Simulation summary

With r2SCAN, we obtain for amorphous Al₂₉W₇₁ (remark: a learned potential made the glass; some cells are partly ordered; this method failed its lab check) a thermal conductivity κ at 100 K of 1.78 W/(m·K), a thermal conductivity κ at 150 K of 2.51 W/(m·K), a thermal conductivity κ at 200 K of 3.22 W/(m·K), a thermal conductivity κ at 250 K of 3.93 W/(m·K), a thermal conductivity κ at 400 K of 6.08 W/(m·K) and a thermal conductivity κ at 500 K of 7.54 W/(m·K). Calculations on amorphous Pd₀.₈Si₀.₂ with r2SCAN (remark: a learned potential made the glass; this method failed its lab check) yield a thermal conductivity κ at 600 K of 16.9 W/(m·K).